First-principles data

## Sn6TaOF15 (Cc)
r²SCAN+rVV10 results
lowest optical vibration at Γ: 25 cm⁻¹
highest vibration at Γ, with the longitudinal shift: 872 cm⁻¹
least principal static permittivity: 13.17

## monoclinic CsAlP2O7 (P21/c, no. 14)
r²SCAN+rVV10 results
lowest optical vibration at Γ: 35 cm⁻¹
highest vibration at Γ, with the longitudinal shift: 1289 cm⁻¹

## Na2ThP2 (P-3m1)
r²SCAN+rVV10 results
lowest optical vibration at Γ: 122 cm⁻¹
highest vibration at Γ, with the longitudinal shift: 316 cm⁻¹
mean frequency of the polar vibrations: 160 cm⁻¹

## tetragonal Ca3SnSe4 (P4/mmm, no. 123)
r²SCAN+rVV10 results
lowest optical vibration at Γ: 37 cm⁻¹
highest vibration at Γ, with the longitudinal shift: 252 cm⁻¹

## rhombohedral KAsF6 (R3m, no. 160)
r²SCAN+rVV10 results
lowest optical vibration at Γ: 46 cm⁻¹
highest vibration at Γ, with the longitudinal shift: 747 cm⁻¹

## tetragonal Rb2HgS2 (I4/mmm, no. 139)
r²SCAN+rVV10 results
lowest optical vibration at Γ: 19 cm⁻¹
highest vibration at Γ, with the longitudinal shift: 408 cm⁻¹

## NaLuTe2 (R-3m)
r²SCAN+rVV10 results
lowest optical vibration at Γ: 97 cm⁻¹
highest vibration at Γ, with the longitudinal shift: 194 cm⁻¹

## monoclinic Na5AuSe12 (P21, no. 4)
r²SCAN+rVV10 results
lowest optical vibration at Γ: 20 cm⁻¹
highest vibration at Γ, with the longitudinal shift: 266 cm⁻¹

## rhombohedral PbGeS2 (R-3m, no. 166)
DFT (r2SCAN) results
lowest optical vibration at Γ: -111 cm⁻¹
highest vibration at Γ, without the longitudinal shift: 242 cm⁻¹

## rhombohedral RbScTe2 (R-3m, no. 166)
r²SCAN+rVV10 results
lowest optical vibration at Γ: 72 cm⁻¹
highest vibration at Γ, with the longitudinal shift: 249 cm⁻¹

## RbSc(SO4)2 (C2/m)
r²SCAN+rVV10 results
lowest optical vibration at Γ: 59 cm⁻¹
highest vibration at Γ, with the longitudinal shift: 1289 cm⁻¹

## Na2PtC2 (P-3m1)
r²SCAN+rVV10 results
lowest optical vibration at Γ: 96 cm⁻¹
highest vibration at Γ, with the longitudinal shift: 1858 cm⁻¹